Calculated properties

Within HSE06, H₄MnO₂F₂ in C2/m, No. 12 is found to have an absorption edge at α = 10 μm⁻¹ of 8.789 eV, a reflectance at 589 nm of 3.479 %, a refractive index n (λ = 589 nm) of 1.459, an extinction coefficient at 589 nm of 0.000, a refractive index n (λ = 193 nm) of 1.559 and an extinction coefficient at 193 nm of 0.021.
Mg₁₂RhZn₆ in R3̄, No. 148 was studied in r2SCAN, where its mean Bader effective charge QB of Mg equals 1.32 e, its mean Bader effective charge QB of Rh equals -2.79 e and its mean Bader effective charge QB of Zn equals -2.18 e.
Within r2SCAN, Rb₃LaO₃ in Imma, No. 74 is found to have a r²SCAN energy gap without spin-orbit interaction of 1.62 eV.
C₂₀H₁₇GeN in P1̄, No. 2 was studied in r2SCAN+rVV10, where its mean Bader effective charge QB of N equals -1.31 e, its mean Bader effective charge QB of H equals 0.06 e, its mean Bader effective charge QB of Ge equals 1.58 e and its mean Bader effective charge QB of C equals -0.07 e.
Within r2SCAN, GdMg₂Ni₉ in R3̄m, No. 166 is found to have a m(Gd) of 7.06 Bohr magnetons.
Within rVV10, a sheet of Sb6S4Te5 in C2/m (2 layers) is found to have a cleavage energy Ecl of 0.4 J m-2.
Within r2SCAN+rVV10 shifted to the HSE06 gap, Cs₂Zn₃SiAs₄ in C222, No. 21 is found to have a refractive index in the long-wavelength limit of 2.90, a high-frequency dielectric constant ε∞ of 8.42, a refractive index n (λ = 589 nm) of 3.26, a birefringence in the long-wavelength limit of 0.285, a birefringence (λ = 589 nm) of 0.508 and an optical absorption edge at 1 μm⁻¹ (direct transitions only) of 1.92 eV.
SrCuAs in P63/mmc was studied in HISS, where its computed minimum direct band gap equals 1.299 eV.
V₂IrCoGe₂ in Pm, No. 6 was studied in HSE06, where its computed maximum bandgap in the neighbourhood of the Fermi energy equals 1.362 eV and its computed energy gap between occupied and unoccupied states equals 1.362 eV.
MgAgBi in P6₃mc, No. 186 was studied in SevenNet-0 (machine-learned potential), where its formation energy from the elements equals -0.1 eV/atom.
ZnMoN₂ in P6₃mc, No. 186 was studied in r2SCAN, where its net magnetic moment μ equals 0.0 Bohr magnetons per atom.
Within r2SCAN+D3(BJ)-ATM, BaSrLaNbO₆ in Cm, No. 8 is found to have a computed energy gap of 3.8 eV.